- PdAuZn (space group I4mm): DFT-r2SCAN magnitude of CQ(Zn) 1.50 MHz, highest Zn NQR frequency 0.450 MHz
- NaAgRhF6 (space group P4_2nm): DFT-r2SCAN Vzz at the Rh nucleus -10.7 ×10²¹ V/m², rhodium electric field gradient (EFG) asymmetry parameter 0.85
- Pd2In3 (space group P-3m1): DFT-r2SCAN degree of current spin polarization (negative when minority-spin dominated) 0.00 %, lowest Drude plasma frequency in any crystal direction 4.75 eV, largest plasma energy ħω_p along any direction 6.19 eV, ρλ 14.9 10⁻¹⁶ Ω m², minimum ρλ over the transport axes 13.3 10⁻¹⁶ Ω m², worst-axis ρλ product 19.9 10⁻¹⁶ Ω m²
- C16H14N4O6 (space group P2_1/c), F replacing O, Wyckoff position 4e at (0.17, 0.14, 0.02), chemical potentials fixed by the host's decomposition products: r²SCAN+rVV10 with HSE06 band edges formation energy at the VBM for charge state +1 0.85 eV, formation energy at the VBM for charge state 0 2.62 eV, formation energy at the VBM for charge state -1 3.86 eV
- CaAg2 (space group Imma), +1.5% biaxial strain parallel to (010): DFT-PBEsol DOS within ~0.2 eV of EF 0.366 states/eV per atom, ΔE vs. the undeformed cell 3.816 meV atom⁻¹, half-trace of the in-plane stress tensor (compression negative) 1.739 GPa
- HfCu2Au8 (space group C2/m): DFT-r2SCAN volume-specific absorption cross-section σ_abs/V of a small sphere in H₂O (400–700 nm) 16 μm²/μm³, volume-specific absorption cross-section σ_abs/V of a small sphere in H₂O (700–1350 nm) 3.7 μm²/μm³
- C13H13N3O6 (space group P-1): r²SCAN+rVV10 me* 7.70 m_0
- InAl5AsSb5 (space group P3m1), -1.5% biaxial strain in the (11-20) plane: DFT-r2SCAN atomic volume 28.7 Å³ per atom